DFT results

## SrV(PO₄)₂ (space group C2/m)
r2SCAN+U results
computed logarithmic volume derivative of the minimum direct bandgap: -0.37 eV
volume dependence of the magnetic moment, ∂ln m/∂ln V: 0.27
incompressibility K: 67.8 GPa

## SnGeS2 (space group P21/m)
r2SCAN+rVV10 results
computed logarithmic volume derivative of the minimum direct bandgap: 6.71 eV
incompressibility K: 27.5 GPa

## Bi₄FeAl₇O₁₈ (space group P2)
r2SCAN+U results
computed logarithmic volume derivative of the minimum direct bandgap: -0.31 eV
volume dependence of the magnetic moment, ∂ln m/∂ln V: 0.01
incompressibility K: 116 GPa

## La3AlO6 (space group Cmc21)
r2SCAN meta-GGA results
computed logarithmic volume derivative of the minimum direct bandgap: -1.51 eV
incompressibility K: 124 GPa